DFT results

## TlSe (space group P6₃/mmc)
DFT (r2SCAN) results
unit cell volume: 133.1 Å³
number of formula units Z: 2

## La2MnAuC (space group P4/mmm)
DFT (r2SCAN) results
unit cell volume: 111.8 Å³
number of atoms in the cell: 5
volume per atom: 22.36 Å³

## NaLuS₂ (space group R3̄m)
AM05 results
unit cell volume (hexagonal axes, 12 atoms): 257.5 Å³

## Ni₂SeO (space group P4/mmm)
LAK results
remark: doubtful
unit cell volume (Z = 1): 55.55 Å³

## Rb2Cd2SSe2 (space group C2/m)
hybrid DFT (HSE06) results
unit cell volume: 448.4 Å³
number of atoms in the cell: 14

## Li3Ni2In3 (space group I-42d)
DFT (r2SCAN) results
unit cell volume (Z = 4): 494.7 Å³

## AlRu₇ (space group P2/m)
DFT-PBEsol results
unit cell volume: 107.7 Å³
number of formula units Z: 1
volume per atom: 13.47 Å³

## CaZrN₂ (space group R3̄m)
SevenNet-0 (machine-learned potential) results
unit cell volume (hexagonal axes, 12 atoms): 162.5 Å³
volume per atom: 13.54 Å³

## CsCdInP2 (space group C2/m)
PET-MAD-S 1.6 (machine-learned potential) results
unit cell volume: 615.6 Å³
number of atoms in the cell: 20

## LuMnFe₁₁ (space group Imm2)
DFT-PBE results
unit cell volume: 326.0 Å³
number of formula units Z: 2

## T2-MgAl₂C₂ (space group P3̄m1)
r2SCAN+rVV10 results
unit cell volume (5 atoms): 56.50 Å³

## In₃GaAsP₃ (space group Pm)
DFT (r2SCAN) results
unit cell volume: 199.4 Å³
number of formula units Z: 1